Simulation summary

Formula  Space group  Method  net spin moment [μ_B/atom]
CaCuO2  P4/mmm  r2SCAN  0.0
Rb4LiGaO4  I222  r2SCAN  0.0